Calculated properties

La3YN in No. 221 by DFT (r2SCAN) → cell volume V (Z = 1) 143.9 Å³, volume per atom 28.78 Å³
Ni8In4TaTe8 in No. 194 by r2SCAN+rVV10 → cell volume V 853.0 Å³, number of formula units Z 2
ScGaTa2O8 in No. 44 by DFT-PBE → volume of the unit cell 281.2 Å³, number of atoms in the cell 24
BeCd3S4 in No. 215 by DFT (r2SCAN) → volume of the conventional unit cell (8 atoms) 177.5 Å³
Na3Mn2Te4 in C2/c by r2SCAN+rVV10 → unit cell volume (Z = 4) 1051 Å³, volume per atom 29.19 Å³
MnCr2O4 (manganese(II) chromite) in No. 216 by DFT-PBEsol → volume of the unit cell (56 atoms) 585.9 Å³
MgVSiO4 in Pnma by DFT (r2SCAN) → unit cell volume 296.2 Å³, number of atoms in the cell 28
Ta5Cu in No. 123 by BEEF-vdW → conventional cell volume 104.3 Å³, number of atoms in the cell 6, volume per atom 17.38 Å³
Ba2ZnF6 in I4/mmm by DFT (r2SCAN) → unit cell volume (18 atoms) 271.0 Å³, volume per atom 15.05 Å³
Hf6C5 in No. 12 by DFT (r2SCAN) → volume of the conventional unit cell (Z = 2) 300.3 Å³
Pb2SSe in No. 156 by PET-OMat-S (machine-learned potential) → cell volume V (4 atoms) 140.9 Å³
ArHfCl3 in No. 194 by r2SCAN+rVV10 → unit cell volume (10 atoms) 273.9 Å³